| Formula | Space group | Functional | Remark | Result |
|---|---|---|---|---|
| Rh | - | DFT-PBE | - | cell volume 56.87 Å³; number of atoms in the cell 4; volume per atom 14.22 Å³ |
| TaAl3 | P4/mmm | PET-OMAD-S (machine-learned potential) | - | cell volume (Z = 1) 65.30 Å³ |
| Zr5Ti5Ge6 | Amm2, orthorhombic | DFT-r2SCAN | - | cell volume 569.3 Å³; number of formula units Z 2 |
| C30H32N2O2 | P-1, triclinic | rVV10 | doubtful: two programs disagree under rVV10 | cell volume (Z = 1) 556.7 Å³ |
| Cu2HgIn2S5 | Cm, monoclinic | DFT-r2SCAN | - | cell volume 442.0 Å³; number of formula units Z 2 |
| Sr2In6Si | P-3m1, trigonal | DFT (LDA) | - | cell volume (Z = 1) 228.6 Å³ |
| RbGaCuP2 | P-4m2, tetragonal | PET-MAD-S 1.6 (machine-learned potential) | - | cell volume (Z = 1) 123.4 Å³; volume per atom 24.68 Å³ |
| LuPdGe | P63mc, hexagonal | AM05 | - | cell volume (6 atoms) 109.3 Å³ |
| TaWCo6 | P-6m2, hexagonal | DFT-PBEsol | - | cell volume (8 atoms) 90.46 Å³; volume per atom 11.31 Å³ |
| CuHg2GaTe3S | Cm | PET-OMat-S (machine-learned potential) | - | cell volume (Z = 2) 475.9 Å³ |
| DyIrInGa4 | P4/mmm, tetragonal | SevenNet-l3i5 (machine-learned potential) | - | cell volume 135.2 Å³; number of formula units Z 1 |
| ZnSe | P3m1 | DFT-r2SCAN | - | cell volume 363.9 Å³; number of atoms in the cell 16 |
| Li3TmSc2Se6 | C2/m, monoclinic | DFT-r2SCAN | - | cell volume (Z = 2) 509.8 Å³ |
| BaMg5Ge2 | Immm, orthorhombic | DFT-r2SCAN | - | cell volume (16 atoms) 388.2 Å³ |
| Sr2NiCu | R3m, rhombohedral | DFT (LDA) | - | cell volume (hexagonal axes) 329.7 Å³; number of formula units Z 3 |
| LiPdAgH3 | P3m1, trigonal | DFT-r2SCAN | - | cell volume (6 atoms) 54.60 Å³; volume per atom 9.100 Å³ |
| NiPtPd4Au2 | I4/mmm, tetragonal | DFT-HSE06 | - | cell volume 245.3 Å³; number of formula units Z 2 |
| SiGe | Ama2, orthorhombic | DFT-PBEsol | - | cell volume 340.8 Å³; number of formula units Z 8 |
| CaIn4BiSb | Cm, monoclinic | DFT-PBEsol | - | cell volume 373.8 Å³; number of atoms in the cell 14 |
| Sc2In2GaN5 | Cm, monoclinic | PET-OMat-S+D3(BJ) (machine-learned potential) | - | cell volume (20 atoms) 230.4 Å³ |
| SbAsBr6 | P31c, trigonal | r²SCAN+D3 | - | cell volume 564.0 Å³; number of atoms in the cell 16; volume per atom 35.25 Å³ |
| ScZrV2Sb2 | I4mm, tetragonal | HSE12s | - | cell volume (Z = 2) 228.8 Å³ |
| Rb2SrCdSb2 | P-4m2 | MS2 | - | cell volume 232.9 Å³; number of formula units Z 1 |
| Cd4BeS5 | I-4m2, tetragonal | DFT-PBEsol | - | cell volume (Z = 2) 445.4 Å³ |